{"compound": "Sb6S3Se2Te4", "space_group": "Cm", "method": "PET-OMat-S+D3(BJ) (machine-learned potential)", "unit-cell volume [Å³]": 844.1, "number of formula units Z": 2, "volume per atom [Å³]": 28.14}
{"compound": "Ba5SrO6", "space_group": "C2/m", "method": "PBEsol", "unit-cell volume [Å³]": 480.3, "number of atoms in the cell": 24}